Q: What does DFT-r2SCAN give for FeCo2Be (Fm-3m)?
A: The net moment is 1.3 μB per atom.

Q: What does DFT-r2SCAN give for triclinic Ca₄Sn₄O₁₁ (P1, No. 1)?
A: The net moment is 0.0 μB per atom.

Task: estimate the r2SCAN+U result for trigonal MnSnVF₆ (P3̄1c, No. 163).
Answer: net moment 0.2 μB per atom

Task: estimate the DFT-r2SCAN result for rhombohedral NiZr₃S₆ (R3̄, No. 148).
Answer: net moment 0.0 μB per atom

Task: estimate the DFT-r2SCAN result for monoclinic Li₂AgF₅ (C2/c, No. 15).
Answer: net moment 0.0 μB per atom

Task: estimate the DFT-PBEsol result for tetragonal CuFe₄AlTe₈ (P4̄2m, No. 111) (remark: not the ground state).
Answer: net moment 0.8 μB per atom

Task: estimate the DFT (LDA) result for tetragonal Zr₃SiO₈ (I4̄2m, No. 121).
Answer: net moment 0.0 μB per atom

Task: estimate the WC result for Mn3Co3Ni2 (Immm).
Answer: net moment 1.6 μB per atom

Q: What does DFT-r2SCAN give for LaCoSn2 (Cmcm)?
A: The net moment is 0.0 μB per atom.

Task: estimate the DFT-r2SCAN result for Fe8Si (C2/m).
Answer: net moment 2.2 μB per atom

Q: What does DFT-r2SCAN give for rhombohedral W₄CrCo₆Si (R3̄m, No. 166) (remark: the magnetic order is undecided)?
A: The net moment is 0.0 μB per atom.

Task: estimate the DFT (LDA) result for Sr3FeRuO8 (R3m).
Answer: net moment 0.3 μB per atom

Task: estimate the r2SCAN+rVV10 result for tetragonal tellurium tetrafluoride (P4₁, No. 76).
Answer: net moment 0.0 μB per atom

Q: What does DFT-PBEsol give for monoclinic Fe₂Co₂Pd₅Au₃ (Cm, No. 8)?
A: The net moment is 1.0 μB per atom.

Q: What does DFT-r2SCAN give for V2Ru2Ga (Cmcm)?
A: The net moment is 0.0 μB per atom.

Q: What does DFT-r2SCAN give for Hf2Ti4In2C (Immm)?
A: The net moment is 0.0 μB per atom.